1. TlAgBeBr4 (#11): r2SCAN+rVV10 electric field gradient Vzz at Tl -4.64 ×10²¹ V/m², EFG asymmetry parameter η at the Tl site 0.77, electric field gradient Vzz at Ag -5.65 ×10²¹ V/m², EFG asymmetry parameter η at the Ag site 0.32, electric field gradient Vzz at Be -0.06 ×10²¹ V/m², EFG asymmetry parameter η at the Be site 0.72
2. BaSnVF6 (P1): r2SCAN+U electric field gradient Vzz at Ba -5.36 ×10²¹ V/m², EFG asymmetry parameter η at the Ba site 0.28, size of the Ba NMR quadrupolar coupling CQ 30.6 MHz, max. NQR freq. (Ba) 15.5 MHz, electric field gradient Vzz at Sn -17.4 ×10²¹ V/m², EFG asymmetry parameter η at the Sn site 0.42
3. ZrAuZnSn (Pmmm): DFT (r2SCAN) electric field gradient Vzz at Zr 2.00 ×10²¹ V/m², EFG asymmetry parameter η at the Zr site 0.65, size of the Zr NMR quadrupolar coupling CQ 8.53 MHz, max. NQR freq. (Zr) 2.39 MHz, electric field gradient Vzz at Zn 3.89 ×10²¹ V/m², EFG asymmetry parameter η at the Zn site 0.51
4. Fe(CF3SO3)2·6H2O (#2): r2SCAN+U+rVV10 electric field gradient Vzz at Fe 19.3 ×10²¹ V/m², EFG asymmetry parameter η at the Fe site 0.31, electric field gradient Vzz at C -3.36 ×10²¹ V/m², EFG asymmetry parameter η at the C site 0.01, electric field gradient Vzz at S 0.41 ×10²¹ V/m², EFG asymmetry parameter η at the S site 0.51
5. yttrium scandium gallium garnet (Y3Sc2Ga3O12): DFT (r2SCAN) electric field gradient Vzz at Y -4.43 ×10²¹ V/m², EFG asymmetry parameter η at the Y site 0.46, electric field gradient Vzz at Sc -1.98 ×10²¹ V/m², EFG asymmetry parameter η at the Sc site 0.00, size of the Sc NMR quadrupolar coupling CQ 10.6 MHz, max. NQR freq. (Sc) 2.26 MHz
6. Zr3Rh4Sn (Pm): DFT (r2SCAN) electric field gradient Vzz at Sn -2.37 ×10²¹ V/m², EFG asymmetry parameter η at the Sn site 0.44
7. Fe6RhPd12 (#148): DFT (r2SCAN) electric field gradient Vzz at Fe 2.15 ×10²¹ V/m², EFG asymmetry parameter η at the Fe site 0.97, electric field gradient Vzz at Rh -1.92 ×10²¹ V/m², EFG asymmetry parameter η at the Rh site 0.00
8. TiIrPdGa (#119): DFT (r2SCAN) electric field gradient Vzz at Ga 1.63 ×10²¹ V/m², EFG asymmetry parameter η at the Ga site 0.00, size of the Ga NMR quadrupolar coupling CQ 6.74 MHz, max. NQR freq. (Ga) 3.37 MHz
9. Ca3Bi2F (#62): r2SCAN+rVV10 electric field gradient Vzz at F 0.51 ×10²¹ V/m², EFG asymmetry parameter η at the F site 0.35
10. C12H16FeN6O2S2 (P-1): r2SCAN+rVV10 electric field gradient Vzz at S 21.8 ×10²¹ V/m², EFG asymmetry parameter η at the S site 0.08, size of the S NMR quadrupolar coupling CQ 36.6 MHz, max. NQR freq. (S) 18.3 MHz
11. LaCoPN (P4/nmm): DFT (r2SCAN) electric field gradient Vzz at La -5.00 ×10²¹ V/m², EFG asymmetry parameter η at the La site 0.00, size of the La NMR quadrupolar coupling CQ 24.9 MHz, max. NQR freq. (La) 5.33 MHz, electric field gradient Vzz at Co -4.19 ×10²¹ V/m², EFG asymmetry parameter η at the Co site 0.00
12. SrZnSbBr (#166): r2SCAN+rVV10 electric field gradient Vzz at Sr 1.25 ×10²¹ V/m², EFG asymmetry parameter η at the Sr site 0.00, size of the Sr NMR quadrupolar coupling CQ 9.19 MHz, max. NQR freq. (Sr) 1.53 MHz, electric field gradient Vzz at Zn 1.03 ×10²¹ V/m², EFG asymmetry parameter η at the Zn site 0.00
13. SrMg3Au (P21/m): DFT (r2SCAN) electric field gradient Vzz at Sr -3.46 ×10²¹ V/m², EFG asymmetry parameter η at the Sr site 0.47, size of the Sr NMR quadrupolar coupling CQ 25.5 MHz, max. NQR freq. (Sr) 4.17 MHz
14. Eu2ScMoO6 (#14): r2SCAN+U electric field gradient Vzz at Sc -2.03 ×10²¹ V/m², EFG asymmetry parameter η at the Sc site 0.95, size of the Sc NMR quadrupolar coupling CQ 10.8 MHz, max. NQR freq. (Sc) 2.09 MHz, electric field gradient Vzz at Mo -10.3 ×10²¹ V/m², EFG asymmetry parameter η at the Mo site 0.12
15. Y3ZnGe3 (#12): DFT (r2SCAN) electric field gradient Vzz at Zn 1.68 ×10²¹ V/m², EFG asymmetry parameter η at the Zn site 0.52, size of the Zn NMR quadrupolar coupling CQ 4.96 MHz, max. NQR freq. (Zn) 1.42 MHz
16. Cu2Ag5Au4 (P2/m): DFT (r2SCAN) electric field gradient Vzz at Cu 1.84 ×10²¹ V/m², EFG asymmetry parameter η at the Cu site 0.51, size of the Cu NMR quadrupolar coupling CQ 9.80 MHz, max. NQR freq. (Cu) 5.11 MHz